DFT results

Calculations on YbUTe4 [Imm2] with r2SCAN+rVV10 yield a 5s orbital population per Te atom (occupied states) of 1.7, a Te 5s-band center vs. EF (occupied states) of -10.75 eV, a 5p orbital population per Te atom (occupied states) of 4.2 and a Te 5p-band center vs. EF (occupied states) of -2.38 eV.
Calculations on Rb2PtNpO6 [I4/mmm] with DFT (r2SCAN) yield a 4p orbital population per Rb atom (occupied states) of 6.0, a Rb 4p-band center vs. EF (occupied states) of -10.29 eV, a 5d orbital population per Pt atom (occupied states) of 7.7, a Pt 5d-band center vs. EF (occupied states) of -3.57 eV, a 6d orbital population per Np atom (occupied states) of 1.8 and a Np 6d-band center vs. EF (occupied states) of -4.64 eV.
With DFT (r2SCAN), we obtain for Y3RhPt2InSn2 [Amm2] a 4d orbital population per Y atom (occupied states) of 2.0, an Y 4d-band center vs. EF (occupied states) of -2.62 eV, a 4d orbital population per Rh atom (occupied states) of 8.5, a Rh 4d-band center vs. EF (occupied states) of -2.42 eV, a 5d orbital population per Pt atom (occupied states) of 9.0 and a Pt 5d-band center vs. EF (occupied states) of -3.42 eV.
Calculations on C10H7ClN2O2 [P21] with r2SCAN+rVV10 yield a 2p orbital population per N atom (occupied states) of 3.5, an occupied N 2p band center relative to the valence band maximum of -4.62 eV, a 3p orbital population per Cl atom (occupied states) of 5.1 and an occupied Cl 3p band center relative to the valence band maximum of -3.53 eV.
Calculations on SrAl2(SeO3)4 [P-1] with DFT (r2SCAN) yield a 3p orbital population per Al atom (occupied states) of 0.8, an occupied Al 3p band center relative to the valence band maximum of -4.98 eV, a 4p orbital population per Se atom (occupied states) of 2.1, an occupied Se 4p band center relative to the valence band maximum of -4.94 eV, a 2p orbital population per O atom (occupied states) of 5.0 and an occupied O 2p band center relative to the valence band maximum of -2.80 eV.
Calculations on Co8RuS8 [Fm-3m] with DFT (r2SCAN) yield a 3d orbital population per Co atom (occupied states) of 7.9, a Co 3d-band center vs. EF (occupied states) of -2.04 eV, a 4d orbital population per Ru atom (occupied states) of 7.1, a Ru 4d-band center vs. EF (occupied states) of -2.61 eV, a 3p orbital population per S atom (occupied states) of 4.4 and a S 3p-band center vs. EF (occupied states) of -5.45 eV.
Calculations on CaIrCuSi2 [I-4m2] with DFT (r2SCAN) yield a 5d orbital population per Ir atom (occupied states) of 8.3, an Ir 5d-band center vs. EF (occupied states) of -3.43 eV, a 3d orbital population per Cu atom (occupied states) of 9.7, a Cu 3d-band center vs. EF (occupied states) of -3.82 eV, a 3p orbital population per Si atom (occupied states) of 3.2 and a Si 3p-band center vs. EF (occupied states) of -3.84 eV.
With r2SCAN+U, we obtain for LiAc3Cr2O9 [C2] a 3d orbital population per Cr atom (occupied states) of 3.9, an occupied Cr 3d band center relative to the valence band maximum of -3.12 eV, a 6d orbital population per Ac atom (occupied states) of 1.0, an occupied Ac 6d band center relative to the valence band maximum of -3.21 eV, a 5f orbital population per Ac atom (occupied states) of 0.4 and an occupied Ac 5f band center relative to the valence band maximum of -2.73 eV.
With DFT (r2SCAN), we obtain for Hf4MoPd [P4/mmm] a 5d orbital population per Hf atom (occupied states) of 3.0, a Hf 5d-band center vs. EF (occupied states) of -1.65 eV, a 4d orbital population per Mo atom (occupied states) of 5.4, a Mo 4d-band center vs. EF (occupied states) of -1.64 eV, a 4d orbital population per Pd atom (occupied states) of 9.2 and a Pd 4d-band center vs. EF (occupied states) of -4.00 eV.
Calculations on CaSeO4 [I41/a] with DFT (r2SCAN) yield a 4p orbital population per Se atom (occupied states) of 1.4, an occupied Se 4p band center relative to the valence band maximum of -5.38 eV, a 2p orbital population per O atom (occupied states) of 5.0 and an occupied O 2p band center relative to the valence band maximum of -2.16 eV.
With DFT (r2SCAN), we obtain for TiRu6Ga5 [Cmmm] a 4p orbital population per Ga atom (occupied states) of 2.1 and a Ga 4p-band center vs. EF (occupied states) of -3.76 eV.
With DFT (r2SCAN), we obtain for BaAuSn3 [I4mm] a 5p orbital population per Ba atom (occupied states) of 6.0, a Ba 5p-band center vs. EF (occupied states) of -14.39 eV, a 5d orbital population per Au atom (occupied states) of 9.6, an Au 5d-band center vs. EF (occupied states) of -5.25 eV, a 5s orbital population per Sn atom (occupied states) of 1.6 and a Sn 5s-band center vs. EF (occupied states) of -7.34 eV.
Calculations on Sc3Mg2Ag4 [P-3m1] with DFT (r2SCAN) yield a 3d orbital population per Sc atom (occupied states) of 2.0, a Sc 3d-band center vs. EF (occupied states) of -1.43 eV, a 4d orbital population per Ag atom (occupied states) of 9.8 and an Ag 4d-band center vs. EF (occupied states) of -5.28 eV.
Calculations on BiHfTe [R-3m] with r2SCAN+rVV10 yield a 6s orbital population per Bi atom (occupied states) of 1.8, a Bi 6s-band center vs. EF (occupied states) of -10.56 eV, a 6p orbital population per Bi atom (occupied states) of 3.3, a Bi 6p-band center vs. EF (occupied states) of -2.21 eV, a 5d orbital population per Hf atom (occupied states) of 3.0 and a 5s orbital population per Te atom (occupied states) of 1.8.
Calculations on C24H20Cd2Cl2N12O2 [P-1] with r2SCAN+rVV10 yield a 2p orbital population per N atom (occupied states) of 3.4, an occupied N 2p band center relative to the valence band maximum of -4.41 eV, a 1s orbital population per H atom (occupied states) of 0.6, an occupied H 1s band center relative to the valence band maximum of -6.18 eV, a 3p orbital population per Cl atom (occupied states) of 5.7 and an occupied Cl 3p band center relative to the valence band maximum of -1.38 eV.
With DFT (r2SCAN), we obtain for BaTaO3 [Pm-3m] a 5p orbital population per Ba atom (occupied states) of 5.9, a Ba 5p-band center vs. EF (occupied states) of -14.57 eV, a 5d orbital population per Ta atom (occupied states) of 2.8, a Ta 5d-band center vs. EF (occupied states) of -5.52 eV, a 2p orbital population per O atom (occupied states) of 5.0 and an O 2p-band center vs. EF (occupied states) of -6.42 eV.
Calculations on RbCrUO6 [P21/c] with r2SCAN+U yield a 5f orbital population per U atom (occupied states) of 2.5, an occupied U 5f band center relative to the valence band maximum of -2.29 eV, a 2p orbital population per O atom (occupied states) of 4.6 and an occupied O 2p band center relative to the valence band maximum of -2.99 eV.
With DFT (r2SCAN), we obtain for Pt3In2Sb [Cmcm] a 5d orbital population per Pt atom (occupied states) of 9.0, a Pt 5d-band center vs. EF (occupied states) of -3.57 eV, a 5s orbital population per In atom (occupied states) of 1.2, an In 5s-band center vs. EF (occupied states) of -5.82 eV, a 5p orbital population per In atom (occupied states) of 1.9 and an In 5p-band center vs. EF (occupied states) of -3.76 eV.
Calculations on Na3YBi2Te6 [C2/m] with r2SCAN+rVV10 yield a 4d orbital population per Y atom (occupied states) of 1.8, a 6s orbital population per Bi atom (occupied states) of 2.0, an occupied Bi 6s band center relative to the valence band maximum of -10.34 eV, a 6p orbital population per Bi atom (occupied states) of 2.5, a 5s orbital population per Te atom (occupied states) of 1.8 and an occupied Te 5s band center relative to the valence band maximum of -10.12 eV.
Calculations on La5Os2O12 [C2/m] with DFT (r2SCAN) yield a 5d orbital population per La atom (occupied states) of 1.1, an occupied La 5d band center relative to the valence band maximum of -3.76 eV, a 4f orbital population per La atom (occupied states) of 0.2, an occupied La 4f band center relative to the valence band maximum of -2.83 eV, a 5d orbital population per Os atom (occupied states) of 5.5 and an occupied Os 5d band center relative to the valence band maximum of -4.67 eV.
Calculations on NbCo3 [R-3m] with DFT (r2SCAN) yield a 4d orbital population per Nb atom (occupied states) of 4.4, a Nb 4d-band center vs. EF (occupied states) of -3.10 eV, a 3d orbital population per Co atom (occupied states) of 7.9 and a Co 3d-band center vs. EF (occupied states) of -1.96 eV.
Calculations on KNaPdH4 [I-4m2] with DFT (r2SCAN) yield a 3p orbital population per K atom (occupied states) of 6.0, an occupied K 3p band center relative to the valence band maximum of -12.16 eV, a 4d orbital population per Pd atom (occupied states) of 9.3, an occupied Pd 4d band center relative to the valence band maximum of -1.28 eV, a 1s orbital population per H atom (occupied states) of 1.3 and an occupied H 1s band center relative to the valence band maximum of -1.86 eV.
Calculations on LaYAu2 [P4/mmm] with DFT (r2SCAN) yield a 5d orbital population per La atom (occupied states) of 2.3, a La 5d-band center vs. EF (occupied states) of -2.70 eV, a 4f orbital population per La atom (occupied states) of 0.2, a La 4f-band center vs. EF (occupied states) of -2.21 eV, a 4d orbital population per Y atom (occupied states) of 2.0 and an Y 4d-band center vs. EF (occupied states) of -2.32 eV.
Calculations on Nb12NiAl3 [Pmmm] with DFT (r2SCAN) yield a 4d orbital population per Nb atom (occupied states) of 4.3, a Nb 4d-band center vs. EF (occupied states) of -1.96 eV, a 3d orbital population per Ni atom (occupied states) of 8.7, a Ni 3d-band center vs. EF (occupied states) of -2.31 eV, a 3p orbital population per Al atom (occupied states) of 2.2 and an Al 3p-band center vs. EF (occupied states) of -2.56 eV.